Computed values

1. Cs$_3$(B$_{12}$H$_{12}$)Br (R-3m, rhombohedral), electron transport: HSE06+SOC highest power factor over relaxation time (with a coefficient of at least 100 microvolt per K, 300 K) 2.6 ×10¹⁰ W/(m K² s), highest power factor over relaxation time (with a coefficient of at least 100 microvolt per K, 600 K) 7.8 ×10¹⁰ W/(m K² s), highest power factor over relaxation time (with a coefficient of at least 100 microvolt per K, 900 K) 26 ×10¹⁰ W/(m K² s)
2. ordered Sn$_{0.5}$Ge$_{0.5}$S (Pmc2$_1$, orthorhombic), hole carriers: HSE06+SOC highest power factor over relaxation time (with a coefficient of at least 100 microvolt per K, 300 K) 3.3 ×10¹⁰ W/(m K² s)
3. BaNiC$_2$ (Amm2, orthorhombic), hole carriers: r2SCAN+SOC (remark: The undoped crystal's own electrons and holes change the coefficient by 10 μV/K or more up to 10¹⁸ per cm³ at 300 K, up to 10²⁰ at 600 K and up to 10²⁰ at 900 K, and the second set's often at heavier doping and lower temperature too. Those values, of which some even have their sign reversed, hang on the gap, and on giving electrons and holes the same relaxation time. r2SCAN usually makes a gap too narrow. HSE06 gives these bands a gap of 0.77 eV) highest power factor over relaxation time (with a coefficient of at least 100 microvolt per K, 300 K) 8.9 ×10¹⁰ W/(m K² s)
4. CdSnAsP (R3m, rhombohedral), electron transport: r2SCAN+SOC (remark: The undoped crystal's own electrons and holes change the coefficient by 10 μV/K or more up to 10¹⁹ per cm³ at 300 K, up to 10²⁰ at 600 K and up to 10²⁰ at 900 K, and the second set's often at heavier doping and lower temperature too. Those values hang on the overlap, and on giving electrons and holes the same relaxation time. r2SCAN can close a real gap. HSE06 gives these bands a gap of 0.05 eV) highest power factor over relaxation time (300 K) 8.3 ×10¹⁰ W/(m K² s), highest power factor over relaxation time (600 K) 28 ×10¹⁰ W/(m K² s), highest power factor over relaxation time (900 K) 53 ×10¹⁰ W/(m K² s)